We ran r2SCAN meta-GGA on Ti$_5$Nb$_5$P$_6$ [Amm2] and found that its unscreened plasma energy of free electrons is 2.03 eV, its least unscreened plasma energy over polarisations is 1.88 eV, its lowest plasmon is 20.92 eV, its plasmonic quality −ε1/ε2 at 633 nm is 0.05, its sunlight absorbed by an opaque piece is 40 % and its daylight through a 10 nm film is 20 %. We ran r²SCAN+U on BeWO$_4$ (beryllium tungstate) [I4$_1$/a] and found that its energy of formation is -2.32 eV per atom. We ran HSE06+D3 on C$_4$H$_{12}$F$_4$O$_2$Se$_2$Sn$_2$ [P-1] and found that its calculated band gap is 4.75 eV. When La2Al3Si4 [Cmce] is calculated with r2SCAN meta-GGA, the electrons per atom (filled shells, Si 3p) is 2.8 and the band centre from the Fermi level (filled shells, Si 3p) is -3.14 eV. When CsMgInAs2 [C2/m] is calculated with r²SCAN+rVV10 shifted to the HSE06 gap, the calculated onset above band gap is 0.07 eV, the onset of direct absorption at 10 per μm is 2.65 eV, the direct absorption at 589 nm is 6.2 per μm and the efficiency of an ideal solar cell 0.5 μm thick by direct absorption is 30.4 %. We ran r2SCAN meta-GGA on SrO$_2$ (strontium peroxide) [I4/mmm] and found that its shear modulus is 49 GPa and its Young's modulus is 124 GPa. When Pd$_{14}$AuAl [Amm2] is calculated with r2SCAN meta-GGA, the calculated band gap with spin-orbit coupling is 0.00 eV. We ran r2SCAN meta-GGA on WRh$_2$Ir [Ama2] and found that its calculated band gap is 0.00 eV. When V$_2$CS [R-3m] is calculated with r2SCAN meta-GGA, the mean Bader charge (V) is 1.45 e, the mean Bader charge (C) is -1.79 e and the mean Bader charge (S) is -1.11 e. When MoNi$_{12}$In$_3$ [P4/mmm] is calculated with r2SCAN meta-GGA, the energy of formation is -0.05 eV per atom. When the (100) surface of NbO2 [I41/a] is calculated with r2SCAN meta-GGA, the surface energy is 1.25 J/m². When Ba$_3$Ga$_4$Sn$_4$ [Immm] is calculated with r2SCAN meta-GGA, the states at the Fermi level per eV per atom of its element (Ba 5d) is 0.43, the states at the Fermi level per eV per atom of its element (Ga 4s) is 0.051, the states at the Fermi level per eV per atom of its element (Ga 4p) is 0.22, the states at the Fermi level per eV per atom of its element (Sn 5s) is 0.049 and the states at the Fermi level per eV per atom of its element (Sn 5p) is 0.22. When CsYUSe$_5$ [Cmcm] is calculated with r²SCAN+rVV10, the energy of formation is -1.65 eV per atom. We ran r2SCAN meta-GGA on CaSc$_3$Pt$_8$ [R3m] and found that its plasma frequency is 3.37 eV, its rms Fermi velocity is 3.74 ×10⁵ m/s, its resistivity times mean free path is 17.7 ×10⁻¹⁶ Ω m², its lowest plasma frequency is 3.32 eV, its highest plasma frequency is 3.47 eV and its resistivity times mean free path along best axis is 16.7 ×10⁻¹⁶ Ω m². When RhCuZn$_2$ [P4/mmm] is calculated with r2SCAN meta-GGA, the colour CIELAB (L*) is 76, the colour CIELAB (a*) is -2, the colour CIELAB (b*) is -1 and the colour CIELAB (C*) is 2. When Ba$_2$GaBiAs [P2$_1$/m] is calculated with r²SCAN+rVV10, the states at the Fermi level per eV per atom of its element (As 4p) is 0.19. When AgBe₄SbO₇ [P6₃mc] is calculated with r2SCAN meta-GGA, the electron mass (in the ab plane) is 0.38 m_e and the electron mass (along c) is 0.43 m_e. When MgCuIn4 [I4/mcm] is calculated with r2SCAN meta-GGA, the elastic constant (C11) is 92.8 GPa, the elastic constant (C12) is 30.2 GPa, the elastic constant (C13) is 39.2 GPa, the elastic constant (C33) is 93.0 GPa, the elastic constant (C44) is 22.7 GPa and the elastic constant (C66) is 21.5 GPa. We ran HSE06 hybrid DFT on ZnFeGeO4 [P4122] and found that its sizes of the largest moments within atomic spheres (Fe) is 3.46 μB. We ran r²SCAN+DMFT at 600 K with a fixed double counting on V$_4$MnNi$_{10}$ [Immm] (double counting: fixed, bands: r2scan, kelvin: 600) and found that its magnetic ions' share of the states at the poorer edge of the gap by DMFT, taken as 0 if there is no gap or a wide band sets it is 0.00 %. When ordered AgGa$_{0.5}$Al$_{0.5}$S$_2$ [I-4] is calculated with DFT-LDA, the lowest optical phonon at the zone centre (negative if imaginary) is 36.61 cm⁻¹. We ran r²SCAN+rVV10 on Tl$_2$CO$_3$ (thallium(I) carbonate) [C2/m] and found that its nearest neighbours (C–O) is 1.28 Å and its nearest neighbours (Tl–O) is 2.66 Å. When a substitutionally disordered alloy of Ga$_{0.633}$Ru$_{0.367}$As [F-43m] is calculated with r2SCAN meta-GGA, the mixing energy is 118.8 meV/atom, the interaction parameter is 1.023 eV per shared site, the net spin moment is 0.00 μB/atom, the density is 5.92 g/cm³ and the volume above Vegard's law is 0.9 %. We ran r²SCAN+U on the (01-1) surface of BaMoF6 [P-1] (ending in F over F, F and BaMo) and found that its surface energy is 0.25 J/m².